DFT results

tetragonal Ca$_{2}$CuGa$_{7}$ [P4mm, No. 99]
functional: DFT (r2SCAN)
remark: metallic, and in good metals electrons carry most of the heat
Pugh ratio (K/G): 1.92
longitudinal speed of sound: 4.57 km s⁻¹
v$_{t}$: 2.53 km s⁻¹
average sound velocity: 2.82 km s⁻¹
θ$_{D}$: 315 K
minimum lattice thermal conductivity: 0.76 W/(m·K)

orthorhombic Ge$_{4}$La$_{2}$NiZn [Amm2, No. 38]
functional: DFT (r2SCAN)
remark: metallic, and in good metals electrons carry most of the heat
Pugh ratio (K/G): 1.80
longitudinal speed of sound: 4.66 km s⁻¹
v$_{t}$: 2.63 km s⁻¹
average sound velocity: 2.92 km s⁻¹
θ$_{D}$: 319 K
minimum lattice thermal conductivity: 0.74 W/(m·K)

tetragonal Cu$_{2}$In$_{2}$IrPdTi$_{2}$ [P-4m2, No. 115]
functional: DFT (r2SCAN)
remark: metallic, and in good metals electrons carry most of the heat
Pugh ratio (K/G): 4.60
longitudinal speed of sound: 4.52 km s⁻¹
v$_{t}$: 1.86 km s⁻¹
average sound velocity: 2.10 km s⁻¹
θ$_{D}$: 250 K
minimum lattice thermal conductivity: 0.73 W/(m·K)

tetragonal Co$_{2}$Ga$_{5}$Ti [I4/mmm, No. 139]
functional: DFT (r2SCAN)
remark: metallic, and in good metals electrons carry most of the heat
Pugh ratio (K/G): 1.75
longitudinal speed of sound: 5.46 km s⁻¹
v$_{t}$: 3.11 km s⁻¹
average sound velocity: 3.46 km s⁻¹
θ$_{D}$: 432 K
minimum lattice thermal conductivity: 1.1 W/(m·K)

cubic Pd$_{7}$Sc [Fm-3m, No. 225]
functional: DFT (r2SCAN)
remark: metallic, and in good metals electrons carry most of the heat
Pugh ratio (K/G): 3.16
longitudinal speed of sound: 4.78 km s⁻¹
v$_{t}$: 2.26 km s⁻¹
average sound velocity: 2.54 km s⁻¹
θ$_{D}$: 305 K
minimum lattice thermal conductivity: 0.84 W/(m·K)

tetragonal Cu$_{2}$GdNbO$_{8}$Sr$_{2}$ [I4/mcm, No. 140]
functional: DFT (r2SCAN)
Pugh ratio (K/G): 1.82
longitudinal speed of sound: 6.19 km s⁻¹
v$_{t}$: 3.49 km s⁻¹
average sound velocity: 3.88 km s⁻¹
θ$_{D}$: 499 K
minimum lattice thermal conductivity: 1.4 W/(m·K)

monoclinic C$_{5}$H$_{8}$N$_{10}$ [P2$_{1}$, No. 4]
functional: r²SCAN+rVV10
Pugh ratio (K/G): 3.00
longitudinal speed of sound: 3.89 km s⁻¹
v$_{t}$: 1.87 km s⁻¹
average sound velocity: 2.10 km s⁻¹
θ$_{D}$: 292 K
minimum lattice thermal conductivity: 0.93 W/(m·K)

hexagonal Au$_{7}$IP$_{10}$ [P-62m, No. 189]
functional: DFT (r2SCAN)
Pugh ratio (K/G): 2.19
longitudinal speed of sound: 4.23 km s⁻¹
v$_{t}$: 2.25 km s⁻¹
average sound velocity: 2.52 km s⁻¹
θ$_{D}$: 272 K
minimum lattice thermal conductivity: 0.64 W/(m·K)

BaAu3Ga [P4/nmm]
functional: DFT (r2SCAN)
remark: metallic, and in good metals electrons carry most of the heat
Pugh ratio (K/G): 3.16
longitudinal speed of sound: 3.02 km s⁻¹
v$_{t}$: 1.43 km s⁻¹
average sound velocity: 1.60 km s⁻¹
θ$_{D}$: 166 K
minimum lattice thermal conductivity: 0.40 W/(m·K)

monoclinic C$_{8}$H$_{4}$N$_{8}$Tl$_{2}$ [C2/c, No. 15]
functional: r²SCAN+rVV10
Pugh ratio (K/G): 3.52
longitudinal speed of sound: 2.74 km s⁻¹
v$_{t}$: 1.24 km s⁻¹
average sound velocity: 1.40 km s⁻¹
θ$_{D}$: 182 K
minimum lattice thermal conductivity: 0.56 W/(m·K)

rhombohedral Al$_{4}$FeNi$_{2}$ [R-3m, No. 166]
functional: DFT (r2SCAN)
remark: metallic, and in good metals electrons carry most of the heat
Pugh ratio (K/G): 1.51
longitudinal speed of sound: 7.16 km s⁻¹
v$_{t}$: 4.25 km s⁻¹
average sound velocity: 4.70 km s⁻¹
θ$_{D}$: 594 K
minimum lattice thermal conductivity: 1.6 W/(m·K)

rhombohedral NbS$_{8}$Zr$_{3}$ [R-3m, No. 166]
functional: r²SCAN+rVV10
remark: metallic, and in good metals electrons carry most of the heat
Pugh ratio (K/G): 1.70
longitudinal speed of sound: 4.09 km s⁻¹
v$_{t}$: 2.35 km s⁻¹
average sound velocity: 2.61 km s⁻¹
θ$_{D}$: 275 K
minimum lattice thermal conductivity: 0.61 W/(m·K)